First-principles data

We ran r²SCAN on FePd2Se2 (space group Ibam) and found that its electric field gradient V_zz at Fe is -5.29 ×10²¹ V/m², its η_Q(Fe) is 0.70, its electric field gradient V_zz at Se is -6.93 ×10²¹ V/m² and its η_Q(Se) is 0.33.
When orthorhombic Ag1 Br5 Na2 Sn1 (space group No. 36) is calculated with r²SCAN+rVV10, the electric field gradient V_zz at Ag is 7.25 ×10²¹ V/m², the η_Q(Ag) is 0.94, the electric field gradient V_zz at Sn is -6.03 ×10²¹ V/m² and the η_Q(Sn) is 0.14.
We ran r²SCAN on orthorhombic Al1 Ga1 Zn1 Zr1 (space group No. 47) and found that its electric field gradient V_zz at Zr is 0.98 ×10²¹ V/m², its η_Q(Zr) is 0.15, its magnitude of C_Q(Zr) is 4.16 MHz, its maximum zirconium nuclear quadrupole resonance (NQR) frequency is 1.24 MHz, its electric field gradient V_zz at Zn is 4.83 ×10²¹ V/m² and its η_Q(Zn) is 0.45.
We ran r²SCAN on wurtz-stannite Cu2CdSiS4 and found that its electric field gradient V_zz at Si is 0.108 ×10²¹ V/m² and its η_Q(Si) is 0.82.
We ran r²SCAN+rVV10 on CaY2Sb2 (space group P4/mbm) and found that its electric field gradient V_zz at Sb is 0.65 ×10²¹ V/m², its η_Q(Sb) is 0.09, its magnitude of C_Q(Sb) is 8.55 MHz and its maximum antimony nuclear quadrupole resonance (NQR) frequency is 2.56 MHz.
When Sr3LaMn4O10 (space group Pm) is calculated with r²SCAN+U, the electric field gradient V_zz at La is 11.3 ×10²¹ V/m², the η_Q(La) is 0.08, the magnitude of C_Q(La) is 56.3 MHz and the maximum lanthanum nuclear quadrupole resonance (NQR) frequency is 12.1 MHz.
When Sc2ZrCo2 (space group C2/c) is calculated with r²SCAN, the electric field gradient V_zz at Sc is 2.27 ×10²¹ V/m², the η_Q(Sc) is 0.85, the magnitude of C_Q(Sc) is 12.0 MHz, the maximum scandium nuclear quadrupole resonance (NQR) frequency is 2.38 MHz, the electric field gradient V_zz at Zr is -7.71 ×10²¹ V/m² and the η_Q(Zr) is 0.72.
When Sr4Al6O12S (space group I-43m) is calculated with r²SCAN, the electric field gradient V_zz at Sr is 0.34 ×10²¹ V/m², the η_Q(Sr) is 0.00, the magnitude of C_Q(Sr) is 2.47 MHz, the maximum strontium nuclear quadrupole resonance (NQR) frequency is 0.412 MHz, the electric field gradient V_zz at Al is 1.08 ×10²¹ V/m² and the η_Q(Al) is 0.00.
When monoclinic Au4 Ca3 In2 (space group No. 12) is calculated with r²SCAN, the electric field gradient V_zz at In is 13.2 ×10²¹ V/m², the η_Q(In) is 0.48, the magnitude of C_Q(In) is 246 MHz and the maximum indium nuclear quadrupole resonance (NQR) frequency is 40.3 MHz.
When rhombohedral H9 K2 Mg3 Rb1 (space group No. 166) is calculated with r²SCAN, the electric field gradient V_zz at Rb is 0.124 ×10²¹ V/m², the η_Q(Rb) is 0.00, the magnitude of C_Q(Rb) is 0.401 MHz, the maximum rubidium nuclear quadrupole resonance (NQR) frequency is 0.200 MHz, the electric field gradient V_zz at K is 0.68 ×10²¹ V/m² and the η_Q(K) is 0.00.
When triclinic C12H14N4O6Zn (space group No. 2) is calculated with r²SCAN+rVV10, the electric field gradient V_zz at Zn is -4.26 ×10²¹ V/m², the η_Q(Zn) is 0.36, the magnitude of C_Q(Zn) is 12.6 MHz and the maximum zinc nuclear quadrupole resonance (NQR) frequency is 3.68 MHz.
We ran r²SCAN on tetragonal Ni6 Pt1 Ru1 (space group No. 123) and found that its electric field gradient V_zz at Ru is 0.72 ×10²¹ V/m², its η_Q(Ru) is 0.00, its magnitude of C_Q(Ru) is 8.02 MHz and its maximum ruthenium nuclear quadrupole resonance (NQR) frequency is 2.41 MHz.
We ran r²SCAN on orthorhombic Ga2 La1 Mg1 Pd1 (space group No. 44) and found that its electric field gradient V_zz at La is 10.1 ×10²¹ V/m², its η_Q(La) is 0.39, its magnitude of C_Q(La) is 50.5 MHz, its maximum lanthanum nuclear quadrupole resonance (NQR) frequency is 10.6 MHz, its electric field gradient V_zz at Mg is 0.53 ×10²¹ V/m² and its η_Q(Mg) is 0.92.
When hexagonal C2 Nb4 P1 S1 (space group No. 187) is calculated with r²SCAN, the electric field gradient V_zz at C is 0.46 ×10²¹ V/m², the η_Q(C) is 0.00, the electric field gradient V_zz at P is -1.07 ×10²¹ V/m², the η_Q(P) is 0.00, the electric field gradient V_zz at S is 3.37 ×10²¹ V/m² and the η_Q(S) is 0.00.
We ran r²SCAN+rVV10 on Tl3CeSc2S6 (space group C2/m) and found that its electric field gradient V_zz at Sc is 0.38 ×10²¹ V/m², its η_Q(Sc) is 0.59, its magnitude of C_Q(Sc) is 2.05 MHz and its maximum scandium nuclear quadrupole resonance (NQR) frequency is 0.423 MHz.
When orthorhombic Co2 Cr1 Os1 (space group No. 63) is calculated with r²SCAN, the electric field gradient V_zz at Cr is -0.94 ×10²¹ V/m², the η_Q(Cr) is 0.80, the magnitude of C_Q(Cr) is 3.43 MHz, the maximum chromium nuclear quadrupole resonance (NQR) frequency is 1.89 MHz, the electric field gradient V_zz at Co is 1.13 ×10²¹ V/m² and the η_Q(Co) is 0.56.
When monoclinic Fe2 Pd4 Pt3 (space group No. 12) is calculated with r²SCAN, the electric field gradient V_zz at Fe is -0.59 ×10²¹ V/m².
We ran r²SCAN+rVV10 on monoclinic Ni1 Se2 Te1 (space group No. 4) and found that its electric field gradient V_zz at Ni is -11.3 ×10²¹ V/m², its η_Q(Ni) is 0.06, its magnitude of C_Q(Ni) is 44.1 MHz, its maximum nickel nuclear quadrupole resonance (NQR) frequency is 22.1 MHz, its electric field gradient V_zz at Te is -60.3 ×10²¹ V/m² and its η_Q(Te) is 0.25.
We ran r²SCAN on tetragonal La1 N2 Ti1 (space group No. 129) and found that its electric field gradient V_zz at La is 11.1 ×10²¹ V/m², its η_Q(La) is 0.00, its magnitude of C_Q(La) is 55.4 MHz, its maximum lanthanum nuclear quadrupole resonance (NQR) frequency is 11.9 MHz, its electric field gradient V_zz at Ti is 1.86 ×10²¹ V/m² and its η_Q(Ti) is 0.00.
We ran r²SCAN on monoclinic ordered Y3CTe0.5S1.5 (space group No. 12) and found that its electric field gradient V_zz at C is -0.45 ×10²¹ V/m², its η_Q(C) is 0.57, its electric field gradient V_zz at Te is 6.32 ×10²¹ V/m² and its η_Q(Te) is 0.16.
We ran r²SCAN on triclinic Ba6 Li2 O40 P12 Pb3 (space group No. 2) and found that its electric field gradient V_zz at Li is 0.147 ×10²¹ V/m², its η_Q(Li) is 0.54, its magnitude of C_Q(Li) is 0.142 MHz and its maximum lithium nuclear quadrupole resonance (NQR) frequency is 0.074 MHz.
When Zr4PtC2 (space group Cmcm) is calculated with r²SCAN, the electric field gradient V_zz at C is 0.22 ×10²¹ V/m².
When W2NiRh (space group Pmm2) is calculated with r²SCAN, the electric field gradient V_zz at Ni is 1.10 ×10²¹ V/m², the η_Q(Ni) is 0.51, the magnitude of C_Q(Ni) is 4.30 MHz, the maximum nickel nuclear quadrupole resonance (NQR) frequency is 2.24 MHz, the electric field gradient V_zz at Rh is -2.48 ×10²¹ V/m² and the η_Q(Rh) is 0.37.
We ran r²SCAN on Li2SrGeS4 (space group I-42m) and found that its electric field gradient V_zz at Li is 0.193 ×10²¹ V/m², its η_Q(Li) is 0.00, its magnitude of C_Q(Li) is 0.187 MHz, its maximum lithium nuclear quadrupole resonance (NQR) frequency is 0.093 MHz, its electric field gradient V_zz at Sr is -0.73 ×10²¹ V/m² and its η_Q(Sr) is 0.00.